Computed values

DFT-r2SCAN gives CaIn7Sn (space group Cm) a calculated density of 6.61 g cm⁻³, an E_coh of 2.62 eV atom⁻¹ and an electronic DOS g(EF) of 0.41 per eV per atom.

DFT-r2SCAN predicts that KClO4 (space group P41212) (no spin) has a calculated density of 2.61 g cm⁻³ and an E_coh of 2.98 eV atom⁻¹. When KClO4 (Pnma) is measured, the density is 2520 kg/m³ (298 K).

DFT-r2SCAN predicts that orthorhombic Zr3Os (space group No. 63) has a calculated density of 9.07 g cm⁻³, a decomposition energy (negative if stable) of 58 meV per atom, an E_coh of 6.55 eV atom⁻¹ and an electronic DOS g(EF) of 1.03 per eV per atom.

DFT-r2SCAN predicts that trigonal Lu2ScAu2 (space group No. 164) has a calculated density of 10.99 g cm⁻³, an E_coh of 4.57 eV atom⁻¹ and an electronic DOS g(EF) of 0.848 per eV per atom.

DFT-PBEsol predicts that orthorhombic ordered Ba0.5Sr0.5Pt (space group No. 51) has a calculated density of 9.13 g cm⁻³ and an electronic DOS g(EF) of 0.32 per eV per atom.

r2SCAN+U+rVV10 predicts that tetragonal Ba2MnNbO6 (space group No. 139) has a calculated density of 6.47 g cm⁻³.

r2SCAN+U predicts that Sr2LaFe3O9 (space group P-3c1) has a calculated density of 5.95 g cm⁻³ and a decomposition energy (negative if stable) of -2 meV per atom.

DFT-r2SCAN gives orthorhombic Ta3B8 (space group No. 65) a calculated density of 9.93 g cm⁻³, an E_coh of 7.30 eV atom⁻¹ and an electronic DOS g(EF) of 0.17 per eV per atom.